First-principles data

We ran SevenNet-l3i5 (machine-learned potential) on RuPt (#166) and found that its mean atomic volume is 15 Å^3/atom.